DFT results

Compound, Method, Remark, Result
"InAs/In0.4375Ga0.5625As0.0625P0.4375Sb0.5 heterojunction, (001) orientation, at the in-plane lattice constant of InAs", HSE06 + spin-orbit coupling, -, band offset CBM(In0.4375Ga0.5625As0.0625P0.4375Sb0.5) − CBM(InAs) 0.600 eV; band offset VBM(InAs) − VBM(In0.4375Ga0.5625As0.0625P0.4375Sb0.5) -0.286 eV; calculated Eg(InAs) 0.300 eV; calculated Eg(In0.4375Ga0.5625As0.0625P0.4375Sb0.5) 0.614 eV
KTaO3/SrZr0.5Ti0.5O3 on LaSc0.25In0.75O3(001), a dielectric-dependent hybrid + spin-orbit coupling, this method failed a lab check: barrier for electrons, band offset CBM(SrZr0.5Ti0.5O3) − CBM(KTaO3) 0.641 eV
In0.375Ga0.625As/AlP on GaAs(001), HSE06 + spin-orbit coupling, -, band offset CBM(AlP) − CBM(In0.375Ga0.625As) 0.00902 eV; band offset VBM(In0.375Ga0.625As) − VBM(AlP) 1.05 eV; calculated Eg(In0.375Ga0.625As) 0.823 eV; calculated Eg(AlP) 1.89 eV
"β-Al1.25In0.25Ga0.5O3/β-AlGaO3 heterojunction, (−201) orientation, at the in-plane lattice constant of β-Ga2O3", a dielectric-dependent hybrid + spin-orbit coupling, -, band offset CBM(β-AlGaO3) − CBM(β-Al1.25In0.25Ga0.5O3) 0.0297 eV; calculated Eg(β-Al1.25In0.25Ga0.5O3) 5.96 eV; calculated Eg(β-AlGaO3) 6.05 eV
"K0.5Na0.5TaO3/BaSnO3 heterojunction, (001) orientation, at the in-plane lattice constant of PrScO3", a dielectric-dependent hybrid + spin-orbit coupling, this method failed a lab check: barrier for electrons, band offset CBM(BaSnO3) − CBM(K0.5Na0.5TaO3) -0.568 eV
Si0.9375Sn0.0625/Si0.28125Ge0.71875 on Si(001), HSE06 + spin-orbit coupling, -, band offset CBM(Si0.28125Ge0.71875) − CBM(Si0.9375Sn0.0625) 0.284 eV; band offset VBM(Si0.9375Sn0.0625) − VBM(Si0.28125Ge0.71875) -0.499 eV; calculated Eg(Si0.9375Sn0.0625) 0.846 eV; calculated Eg(Si0.28125Ge0.71875) 0.630 eV
"In0.375Al0.25Ga0.375As0.5Sb0.5/Al0.9375Ga0.0625As0.0625Sb0.9375 heterojunction, (001) orientation, at the in-plane lattice constant of GaSb", HSE06 + spin-orbit coupling, -, band offset CBM(Al0.9375Ga0.0625As0.0625Sb0.9375) − CBM(In0.375Al0.25Ga0.375As0.5Sb0.5) 0.721 eV; band offset VBM(In0.375Al0.25Ga0.375As0.5Sb0.5) − VBM(Al0.9375Ga0.0625As0.0625Sb0.9375) 0.094 eV; calculated Eg(In0.375Al0.25Ga0.375As0.5Sb0.5) 0.659 eV; calculated Eg(Al0.9375Ga0.0625As0.0625Sb0.9375) 1.474 eV
"Sr0.5Pb0.5HfO3/BaTiO3 heterojunction, (001) orientation, at the in-plane lattice constant of Sr0.5Pb0.5HfO3", a dielectric-dependent hybrid + spin-orbit coupling, this method failed a lab check: barrier for electrons, band offset CBM(BaTiO3) − CBM(Sr0.5Pb0.5HfO3) -1.545 eV